HSE run on sillenite-type Bi12TiO20, lead-for-bismuth substitution (Pb(Bi)) finished: (+/−) thermodynamic transition level above the valence band edge = 1.01 eV, (+/−) thermodynamic transition level below the conduction band edge = 2.52 eV
HSE06 + spin-orbit coupling run on TaO2 in I41/a, holes (remark: The holes are so heavy that they may hop rather than move in bands, which the calculation assumes) finished: absolute Seebeck coefficient S(T = 300 K) at doping level N = 1e+18 cm⁻³ = 671 uV/K, absolute Seebeck coefficient S(T = 300 K) at doping level N = 1e+19 cm⁻³ = 473 uV/K, absolute Seebeck coefficient S(T = 300 K) at doping level N = 1e+20 cm⁻³ = 277 uV/K, absolute Seebeck coefficient S(T = 300 K) at doping level N = 1e+21 cm⁻³ = 114 uV/K
mBJ run on Ag2CO3 in P21/m, +1.5% biaxial strain in the (010) plane finished: computed direct gap Eg,dir = 2.516 eV
r²SCAN run on Ba7In4Ge9 in Fmm2 finished: g(EF) = 0.50 per eV per atom
HSE run on Sn2OF5 in C2/m, No. 12 finished: computed direct gap Eg^dir = 3.94 eV, computed band gap with SOC = 3.32 eV, computed smallest direct gap including spin–orbit coupling (SOC) = 3.94 eV
r²SCAN+rVV10 run on Pnma SrNbO3(010) on Cmcm YGe3(010) finished: W_sep = 3.06 J/m^2, shortest interfacial contact distance = 2.35 angstrom, ΔΦ (SrNbO3 relative to YGe3) = -0.855 eV
r²SCAN run on Ca3Tl in Fm-3m, (111) surface, ending in half a plane of Ca over Ca and Tl finished: half the trace of the surface stress tensor (tensile positive) = 1.7 N/m
r²SCAN run on HfZn3 in P63/mmc, No. 194 finished: unscreened Drude plasma energy = 4.58 eV, smallest eigenvalue of the unscreened plasma frequency tensor = 4.39 eV, lowest plasmon excitation energy = 15.35 eV, plasmonic figure of merit −ε′/ε″ at 633 nm = 0.13, solar absorptance of an opaque sample = 42 %, visible light transmittance of a 10 nm film = 25 %
vdW-DF-cx run on Ti4O7 in P-1 finished: net spin moment = 0.1 μB per atom
HSE run on γ-Si3N4 finished: computed direct gap Eg,dir = 4.806 eV [observed: band gap 4.8 eV (c (cubic))]
r²SCAN run on RbGd2Se6 in Immm, No. 71 (remark: the magnetic order is undecided) finished: maximum local magnetic moment = 6.99 Bohr magnetons, Js = 0.60 T, modulus of the electron spin polarization P(EF) = 0.00 %, energetic preference for ferromagnetism over the lowest-lying alternative ordering = 0.0 meV per magnetic atom
r²SCAN+rVV10 with HSE06 band edges run on tetragonal Ba2ZrO4(001)/post-perovskite CaPtO3(010) stack finished: valence-band edge of Ba2ZrO4 above that of CaPtO3 = -0.56 eV, conduction-band edge of Ba2ZrO4 above that of CaPtO3 = 0.94 eV
r²SCAN run on CaPtCuGa2 in I-4m2, No. 119 finished: hyperbolic bandwidth = 0.00 eV, mean imaginary part of the interband dielectric function from 800 to 2500 nm = 37
r²SCAN run on Nb3P in P42/n, No. 86 finished: intraband plasma frequency = 1.99 eV, square root of the mean-square Fermi velocity = 1.98 ×10⁵ m/s, λ × ρ0 = 26.7 ×10⁻¹⁶ Ω m², lowest plasma frequency ωp = 1.96 eV, maximum Drude plasma frequency = 2.05 eV, resistivity scaling figure of merit ρλ for the best axis = 26.4 ×10⁻¹⁶ Ω m²
r²SCAN+rVV10 with HSE06 band edges run on In4As3P in P-43m, P on In's site, in the growth that favours it most (remark: further charges may be stable) finished: formation energy at the VBM for charge state +2 = 0.68 eV, formation energy at the VBM for charge state +1 = 1.24 eV
r²SCAN+U and HSE06 run on Ba2YWO6 in C2/m, No. 12 finished: vibrational frequency with the highest IR intensity = 575 cm-1, absolute infrared intensity of the most intense band = 1875 km/mol, ΣI_IR = 11474 km/mol, highest polar longitudinal optical phonon frequency = 748 cm-1
r²SCAN+rVV10 run on 1L-MoSe2/Pb(100) interface finished: work of separation without relaxation = 0.375 J/m^2, sheet-to-surface distance = 3.33 angstrom, work function Φ of the contact = 3.98 eV, change in E_vac after adding the 2D layer = 0.357 eV
r²SCAN run on NiRhIn2 in P4/mmm, No. 123 finished: g(EF) = 0.58 per eV per atom
r²SCAN run on C15 HfFe2 finished: ε″ (interband, 0.5 eV) = 17, ε″ (interband, 0.75 eV) = 32, ε″ (interband, 1 eV) = 37, ε″ (interband, 1.25 eV) = 32, ε″ (interband, 1.5 eV) = 33, ε″ (interband, 2 eV) = 31
r²SCAN run on Ba8Bi4O17 in Cm, No. 8 finished: average volume per atom = 18 Å^3/atom
r²SCAN + spin-orbit coupling run on C4H7NO6 in P21/c, No. 14 finished: VB spin splitting = 0.00 meV, linear-in-k valence-band spin-splitting parameter = 0.00 eV Å, conduction-band spin splitting = 0.00 meV, CB spin-splitting coefficient α = 0.00 eV Å
r²SCAN run on Zn3Ga4Al3Ge3N13 in C2221, No. 20 finished: net spin moment = 0.0 μB per atom
r²SCAN run on substitutional S impurity (Ge or Si site) at the Si0.5Ge0.5-on-Si(111) interface, at a coverage of 1.95 × 10¹⁴ atoms cm⁻² (remark: the alloy is an ordered stand-in) finished: segregation energy from bulk Si = -0.07 eV, segregation energy from bulk Si0.5Ge0.5 = -0.17 eV, ΔE for impurity transfer (bulk Si → bulk Si0.5Ge0.5) = 0.10 eV
r²SCAN run on Ba4Cu3ScO9 in Pm-3n, at 600 K finished: cutoff frequency for 50% of the phonon heat transport in 100 nm grains = 63 cm-1, cutoff frequency for 90% of the phonon heat transport in 100 nm grains = 174 cm-1